[r2SCAN] behoite (beryllium hydroxide): index of refraction for a-polarized light = 1.558, refractive index for light polarized along the b axis = 1.549, n (E ∥ c) = 1.547 [experiment: refractive index = 1.544 (behoite (β), mean or single listed index)]
[r2SCAN] As4 Be1 Cd1 Ge2 (I-4, #82): ordinary refractive index = 3.585, n (E ∥ c) = 3.650
[r2SCAN] 27R-silicon carbide: ordinary refractive index = 2.557, n (E ∥ c) = 2.603 [experiment: SiC (6H, P63mc): refractive index = 2.68 (at 620 nm, along c, 293 K); SiC (hexagonal, P63mc): refractive index = 2.65 (at 589 nm, in the basal plane, 298 K)]
[r2SCAN] Ag2 Al2 S3 Se1 (C2, #5): n for E ∥ (θ = 71° from z, φ = 0° from x) = 2.289, refractive index for light polarized along the b axis = 2.354, n for E ∥ (θ = 19° from z, φ = 180° from x) = 2.374
[r2SCAN] MgMo2O7 (P21): n for E ∥ (θ = 59° from z, φ = 180° from x) = 1.685, refractive index for light polarized along the b axis = 1.697, n for E ∥ (θ = 31° from z, φ = 0° from x) = 1.797
[r2SCAN] Y3ScO6 (Cmc21): index of refraction for a-polarized light = 1.994, refractive index for light polarized along the b axis = 1.988, n (E ∥ c) = 2.044
[r2SCAN and r2SCAN+rVV10] In3PS3 (Pmn21): index of refraction for a-polarized light = 2.535, refractive index for light polarized along the b axis = 2.509, n (E ∥ c) = 2.494
[r2SCAN] Ba1 I4 O12 Pd1 (P1, #1): n for E ∥ (θ = 90° from z, φ = 176° from x) = 1.793, n for E ∥ (θ = 80° from z, φ = 86° from x) = 1.995, n for E ∥ (θ = 10° from z, φ = −94° from x) = 2.110